Simulation summary

Formula  Space group  Functional  Surface energy of the most stable facet and termination [J/m2]  Work function ϕ of the energetically favoured termination of the easiest-to-form crystal face [eV]
CsSc10Te12  P2/m  r²SCAN  0.16  1.12
CsNaZr6Co2P4S4  R-3m  r²SCAN  0.28  2.18
Ba3NTe  Cmcm  r²SCAN  0.16  1.38